{"compound": "LaTcNiSi2", "space_group": "I-4m2", "method": "r2SCAN", "principal EFG component Vzz at the Si site [×10²¹ V/m²]": -3.61, "Si quadrupolar asymmetry parameter ηQ": 0.64}
{"compound": "La2Fe17C2", "space_group": "C2/m", "method": "r2SCAN", "principal EFG component Vzz at the La site [×10²¹ V/m²]": -12.3, "La quadrupolar asymmetry parameter ηQ": 0.58, "La quadrupolar coupling constant CQ (absolute value) [MHz]": 61.5, "maximum lanthanum nuclear quadrupole resonance (NQR) frequency [MHz]": 12.7, "principal EFG component Vzz at the C site [×10²¹ V/m²]": 1.56, "C quadrupolar asymmetry parameter ηQ": 0.18}
{"compound": "Ba3Sb2", "space_group": "P-3m1", "method": "r²SCAN+rVV10", "principal EFG component Vzz at the Sb site [×10²¹ V/m²]": -0.54, "Sb quadrupolar asymmetry parameter ηQ": 0.00, "Sb quadrupolar coupling constant CQ (absolute value) [MHz]": 7.11, "maximum antimony nuclear quadrupole resonance (NQR) frequency [MHz]": 2.13}
{"compound": "TlAgZn2Cl6", "space_group": "C2/c", "method": "r²SCAN+rVV10", "principal EFG component Vzz at the Tl site [×10²¹ V/m²]": 7.13, "Tl quadrupolar asymmetry parameter ηQ": 0.54, "principal EFG component Vzz at the Ag site [×10²¹ V/m²]": -11.6, "Ag quadrupolar asymmetry parameter ηQ": 0.09, "principal EFG component Vzz at the Zn site [×10²¹ V/m²]": 2.89, "Zn quadrupolar asymmetry parameter ηQ": 0.58}
{"compound": "Y3MgAu2", "space_group": "P4/mmm", "method": "r2SCAN", "principal EFG component Vzz at the Mg site [×10²¹ V/m²]": 0.28, "Mg quadrupolar asymmetry parameter ηQ": 0.00, "Mg quadrupolar coupling constant CQ (absolute value) [MHz]": 1.35, "maximum magnesium nuclear quadrupole resonance (NQR) frequency [MHz]": 0.405}
{"compound": "C14H14N2O2S", "space_group": "P-1", "method": "r²SCAN+rVV10", "principal EFG component Vzz at the S site [×10²¹ V/m²]": 15.5, "S quadrupolar asymmetry parameter ηQ": 0.40, "S quadrupolar coupling constant CQ (absolute value) [MHz]": 26.0, "maximum sulfur nuclear quadrupole resonance (NQR) frequency [MHz]": 13.3}
{"compound": "RbGeIO6", "space_group": "P312", "method": "r2SCAN", "principal EFG component Vzz at the O site [×10²¹ V/m²]": 13.7, "O quadrupolar asymmetry parameter ηQ": 0.62, "O quadrupolar coupling constant CQ (absolute value) [MHz]": 8.50, "maximum oxygen nuclear quadrupole resonance (NQR) frequency [MHz]": 2.39}
{"compound": "Cu7Si", "space_group": "Fm-3m", "method": "r2SCAN", "principal EFG component Vzz at the Si site [×10²¹ V/m²]": 0.00}
{"compound": "Na3Tl3CoBr8", "space_group": "R-3m", "method": "r²SCAN+U+rVV10", "principal EFG component Vzz at the Co site [×10²¹ V/m²]": 7.03, "Co quadrupolar asymmetry parameter ηQ": 0.00, "Co quadrupolar coupling constant CQ (absolute value) [MHz]": 71.4, "maximum cobalt nuclear quadrupole resonance (NQR) frequency [MHz]": 15.3}
{"compound": "MoRhCu", "space_group": "Imm2", "method": "r2SCAN", "principal EFG component Vzz at the Mo site [×10²¹ V/m²]": 1.50, "Mo quadrupolar asymmetry parameter ηQ": 0.73, "Mo quadrupolar coupling constant CQ (absolute value) [MHz]": 0.798, "maximum molybdenum nuclear quadrupole resonance (NQR) frequency [MHz]": 0.221, "principal EFG component Vzz at the Rh site [×10²¹ V/m²]": -5.25, "Rh quadrupolar asymmetry parameter ηQ": 0.12}
{"compound": "Co4Pt5", "space_group": "I4/mmm", "method": "r2SCAN", "principal EFG component Vzz at the Co site [×10²¹ V/m²]": -2.13, "Co quadrupolar asymmetry parameter ηQ": 0.69, "Co quadrupolar coupling constant CQ (absolute value) [MHz]": 21.6, "maximum cobalt nuclear quadrupole resonance (NQR) frequency [MHz]": 4.40}
{"compound": "Zr4GaGe", "space_group": "I422", "method": "r2SCAN", "principal EFG component Vzz at the Zr site [×10²¹ V/m²]": 6.06, "Zr quadrupolar asymmetry parameter ηQ": 0.52, "Zr quadrupolar coupling constant CQ (absolute value) [MHz]": 25.8, "maximum zirconium nuclear quadrupole resonance (NQR) frequency [MHz]": 7.38, "principal EFG component Vzz at the Ga site [×10²¹ V/m²]": 9.83, "Ga quadrupolar asymmetry parameter ηQ": 0.00}
{"compound": "Sc4MnRh5", "space_group": "P4/mmm", "method": "r2SCAN", "principal EFG component Vzz at the Mn site [×10²¹ V/m²]": 0.31, "Mn quadrupolar asymmetry parameter ηQ": 0.00, "Mn quadrupolar coupling constant CQ (absolute value) [MHz]": 2.49, "maximum manganese nuclear quadrupole resonance (NQR) frequency [MHz]": 0.748}
{"compound": "Ba2LaSbO6", "space_group": "Fm-3m", "method": "r2SCAN", "principal EFG component Vzz at the Ba site [×10²¹ V/m²]": 0.00, "principal EFG component Vzz at the La site [×10²¹ V/m²]": 0.00, "principal EFG component Vzz at the Sb site [×10²¹ V/m²]": 0.00, "principal EFG component Vzz at the O site [×10²¹ V/m²]": 5.38, "O quadrupolar asymmetry parameter ηQ": 0.00, "O quadrupolar coupling constant CQ (absolute value) [MHz]": 3.33}
{"compound": "Mg2ZnAs2", "space_group": "Ibam", "method": "r2SCAN", "principal EFG component Vzz at the Mg site [×10²¹ V/m²]": -0.56, "Mg quadrupolar asymmetry parameter ηQ": 0.35, "Mg quadrupolar coupling constant CQ (absolute value) [MHz]": 2.68, "maximum magnesium nuclear quadrupole resonance (NQR) frequency [MHz]": 0.787, "principal EFG component Vzz at the Zn site [×10²¹ V/m²]": -1.34, "Zn quadrupolar asymmetry parameter ηQ": 0.58}
{"compound": "Y3NiGa5", "space_group": "P-62m", "method": "r2SCAN", "principal EFG component Vzz at the Y site [×10²¹ V/m²]": -4.92, "Y quadrupolar asymmetry parameter ηQ": 0.03, "principal EFG component Vzz at the Ni site [×10²¹ V/m²]": 3.11, "Ni quadrupolar asymmetry parameter ηQ": 0.00, "Ni quadrupolar coupling constant CQ (absolute value) [MHz]": 12.2, "maximum nickel nuclear quadrupole resonance (NQR) frequency [MHz]": 6.08}